Simulation summary

Compound; Space group; Functional; Remark; Result
CaBiO3; R3; r2SCAN; -; total magnetic moment per formula unit 0.00 μB
MnCu2S3O9; P-1, #2; PBE+U; another spin order may be lower; total spin moment per formula unit 4.00 μB
TiTeF8; P2_1/c, #14; r2SCAN+rVV10; -; total magnetic moment per formula unit 0.00 μB
YC3N5; P2_1/c, #14; r2SCAN+rVV10; -; total spin moment 0.00 μB/formula unit